Within WC, KLaRu₂O₆ (space group P4/mmm, #123) (remark: doubtful; another spin order may be lower) is found to have a net moment per formula unit of 0.62 μB.
Within r²SCAN+rVV10, C14H13CuN2O6P (space group P-1) is found to have a net moment per formula unit of 0.00 μB.